Computed values

| formula | space group | system | theory | result |
|---|---|---|---|---|
| Ag2HgSiSeS3 | P1 | spin polarization neglected | r2SCAN meta-GGA | modulus of elasticity in shear 14.5 GPa; modulus of elasticity in tension 38.7 GPa |
| CoTiTaO6 | P42nm | - | HSE06 hybrid DFT | calculated bandgap 2.8 eV |
| Pt2CuAu | C2/m | - | r2SCAN meta-GGA | 5d-projected electron count per Pt site in the occupied bands 9.0; normalized first moment of the occupied Pt 5d projected density of states about EF -3.14 eV; 3d-projected electron count per Cu site in the occupied bands 9.8; normalized first moment of the occupied Cu 3d projected density of states about EF -2.19 eV; 5d-projected electron count per Au site in the occupied bands 9.7; normalized first moment of the occupied Au 5d projected density of states about EF -4.43 eV |
| KTlCoCl4 | P21/m | - | r2SCAN+U+rVV10 shifted to the HSE06 gap | real part of the refractive index for E ∥ b at 589 nm 1.81; principal refractive index at 589 nm (40° from a) 1.84; refractive index at 589 nm at 19° to the c axis 1.85 |
| CsPmMnBr6 | P312 | - | r2SCAN+U+rVV10 | V/N 39 Å³/atom |
| Bi4V2O11 | P-1 | - | r2SCAN meta-GGA | incompressibility K 53.4 GPa |
| C6H6NNaO3S | P21/c | - | r2SCAN+rVV10 | single-crystal elastic constant C11 28.6 GPa; single-crystal elastic constant C12 9.2 GPa; single-crystal elastic constant C13 7.8 GPa; single-crystal elastic constant C22 33.8 GPa; single-crystal elastic constant C23 14.6 GPa; single-crystal elastic constant C33 31.3 GPa |
| BaCaZn4 | Immm | - | r2SCAN meta-GGA | plasma frequency ωp 4.46 eV; root mean square (RMS) electron velocity on the Fermi surface 5.52 ×10⁵ m/s; product of electrical resistivity ρ and carrier mean free path λ 15.3 ×10⁻¹⁶ Ω m²; plasma frequency along the direction where it is lowest 3.47 eV; Drude plasma energy (maximum over directions) 5.32 eV; resistivity scaling figure of merit ρλ for the best axis 11.6 ×10⁻¹⁶ Ω m² |